First-principles data

Compound  Space group  Functional  Remark  Energy of mixing from SrHfO3 and SrZrO3 in the I4/mcm structure [meV/atom]
strontium hafnium zirconium oxide (Sr2HfZrO6)  I4/m  WC  doubtful: it includes the strain energy of another functional's geometry  -0.030